Simulation summary

r2SCAN+rVV10 run on TaB2(10-11) deposited on GdVO4(110) (remark: this method failed a lab check: work of separation) finished: work of interfacial separation = 1.16 J/m2
r2SCAN+rVV10 run on P3121 GeO2(10-10) on P21 HfZrO4(10-2) [ferroelectric hafnia (210)] finished: work of interfacial separation = 2.67 J/m2, minimum atom–atom distance between film and substrate = 1.76 angstrom, interface dipole Δ = 0.68 eV
r2SCAN+rVV10 run on NiB(010) deposited on Sr4P2O(001) (remark: this method failed a lab check: work of separation) finished: work of interfacial separation = 1.12 J/m2
r2SCAN+rVV10 run on BaGeF6(10-10) deposited on Bi4Si3O12(100) finished: work of interfacial separation = 0.546 J/m2, minimum atom–atom distance between film and substrate = 2.45 angstrom, interface dipole Δ = 0.565 eV
r2SCAN+rVV10 run on LiNbO3(11−20) covered by Au(001) (remark: this method failed a lab check: a work of adhesion's change between two substrates) finished: work of separation (WoS) = 0.680 J/m2, work of adhesion W_ad (at most 2γ_metal) = 0.679 J/m2, equilibrium wetting angle θ_eq = 121 °
r2SCAN+rVV10 run on PdTe(10-10) deposited on CuBS2(110) (remark: this method failed a lab check: work of separation) finished: work of interfacial separation = 0.37 J/m2
r2SCAN+rVV10 run on NbIr(110) deposited on Ir2P(100) finished: work of interfacial separation = 7.88 J/m2, minimum atom–atom distance between film and substrate = 2.64 angstrom, contact potential difference V_CPD = -0.435 eV
r2SCAN+rVV10 run on GaP(110) deposited on CuInS2(110) finished: work of separation (WoS) = 1.64 J/m2, d_min across the interface = 2.24 angstrom, interface dipole Δ = 0.01 eV
r2SCAN+rVV10 run on CuGaO2(01-12) deposited on ZnSe(110) finished: work of interfacial separation = 0.422 J/m2, minimum atom–atom distance between film and substrate = 2.14 angstrom, interface dipole Δ = -0.361 eV
r2SCAN+rVV10 run on K(110) deposited on BeO(11-20) (remark: this method failed a lab check: work of separation) finished: work of interfacial separation = 0.172 J/m2
r2SCAN+rVV10 run on fcc Co(111) deposited on Pt2B(0001) finished: work of interfacial separation = 4.23 J/m2, minimum atom–atom distance between film and substrate = 2.46 angstrom, contact potential difference V_CPD = -0.343 eV
r2SCAN+rVV10 run on SnF4(001) deposited on monoclinic Al2O3(100) finished: work of interfacial separation = 0.27 J/m2, minimum atom–atom distance between film and substrate = 2.20 angstrom, interface dipole Δ = -0.07 eV
r2SCAN+rVV10 run on Ag2BaGeS4(001) deposited on BaTe(100) finished: work of interfacial separation = 0.57 J/m2, minimum atom–atom distance between film and substrate = 3.07 angstrom, interface dipole Δ = 1.05 eV
r2SCAN+rVV10 run on BaZrO3(100) deposited on ZnGa2O4(100) finished: work of interfacial separation = 1.86 J/m2, minimum atom–atom distance between film and substrate = 1.91 angstrom, interface dipole Δ = -2.08 eV
r2SCAN+rVV10 run on Sn(100) deposited on TiAl3(101) finished: work of interfacial separation = 2.12 J/m2, minimum atom–atom distance between film and substrate = 2.68 angstrom, contact potential difference V_CPD = -0.365 eV
r2SCAN+rVV10 run on KTaO3(110) deposited on InP(110) finished: work of interfacial separation = 0.935 J/m2, minimum atom–atom distance between film and substrate = 2.23 angstrom, interface dipole Δ = -1.19 eV
r2SCAN+rVV10 run on bixbyite-structured In2O3(110) covered by Ni(001) (remark: this method failed a lab check: a work of adhesion's change between two substrates) finished: work of separation (WoS) = 2.22 J/m2, work of adhesion W_ad (at most 2γ_metal) = 2.22 J/m2, equilibrium wetting angle θ_eq = 104 °
r2SCAN+rVV10 run on Fm-3m Ag(111) on P-3m1 Pr2O3(0001) (remark: this method failed a lab check: work of separation) finished: work of interfacial separation = 0.738 J/m2
r2SCAN+rVV10 run on VIr3(100) deposited on SrTiO3(110), lattice match 3 (remark: this method failed a lab check: work of separation) finished: work of interfacial separation = 2.08 J/m2
r2SCAN+rVV10 run on CuZn(110) on N-ended TaN(0001) (tungsten carbide structure) finished: work of separation (WoS) = 2.94 J/m2, work of adhesion W_ad (at most 2γ_metal) = 2.94 J/m2, equilibrium wetting angle θ_eq = 35 °, interfacial distance = 1.60 angstrom
r2SCAN+rVV10 run on ZrN(100) deposited on AlAs(110) (remark: this method failed a lab check: work of separation) finished: work of interfacial separation = 1.30 J/m2
r2SCAN+rVV10 run on BaMgF4(010) deposited on SiGe(110) finished: work of interfacial separation = 0.46 J/m2, minimum atom–atom distance between film and substrate = 1.83 angstrom, interface dipole Δ = -2.50 eV
r2SCAN+rVV10 run on R-3m Bi2Te3(0001) on Fdd2 Au2O3(010) finished: work of interfacial separation = 0.91 J/m2, minimum atom–atom distance between film and substrate = 2.23 angstrom, interface dipole Δ = -1.61 eV
r2SCAN+rVV10 run on K2O(110) deposited on PdS(101) finished: work of interfacial separation = 1.33 J/m2, minimum atom–atom distance between film and substrate = 2.00 angstrom, interface dipole Δ = -2.89 eV